Calculated properties

- MgCd3O4 (P-43m, no. 215): MACE-MPA-0 (machine-learned potential) unit cell volume 125.2 Å³, number of formula units Z 1
- Ga2Al2NAs3 (Cm): GFN1-xTB (tight binding) unit cell volume 624.4 Å³, number of formula units Z 4, volume per atom 19.51 Å³
- Cu3Au-type VIr3: TM unit cell volume 54.95 Å³, number of formula units Z 1
- Nb3VRh4 (I4/mmm): r2SCAN unit cell volume (16 atoms) 241.6 Å³, volume per atom 15.10 Å³
- Eu4STe3 (C2/m, no. 12): HSE06 unit cell volume 541.2 Å³, number of formula units Z 2
- Co3Pd2Ni3 (R3m, no. 160): EAM (force field) unit cell volume (hexagonal axes) 292.7 Å³, number of atoms in the cell 24
- Cr6GaP (Pm-3): HSEsol volume of the conventional unit cell 86.69 Å³, number of atoms in the cell 8, volume per atom 10.84 Å³
- TlCu5Se3 (P21/m, no. 11): r2SCAN cell volume V 689.4 Å³, number of atoms in the cell 36
- CsCl-type VRu: PET-OMat-S (machine-learned potential) cell volume V (2 atoms) 27.16 Å³
- Ti2VIr2CoAl2 (I-4, no. 82): PBEsol conventional cell volume (32 atoms) 434.6 Å³
- BaMg2Sb2 (P-3m1, no. 164): PET-MAD-S 1.6 (machine-learned potential) unit cell volume 162.5 Å³, number of atoms in the cell 5
- Sc5Ag3 (P63/mcm, no. 193): r2SCAN conventional cell volume (Z = 2) 341.6 Å³